Within r²SCAN, tetragonal KMnF5 in P4/mmm is found to have a net magnetic moment of 0.00 μB/formula unit.
WMnCo2 in F-43m was studied in r²SCAN, where its net magnetic moment equals 6.19 μB/formula unit.
Within r²SCAN, rhombohedral Li4GaAl3O8 in R-3m is found to have a net magnetic moment of 0.00 μB/formula unit.
Within r²SCAN, TmMgAu in P-62m (remark: 4f moments left out) is found to have a net magnetic moment of 0.00 μB/formula unit.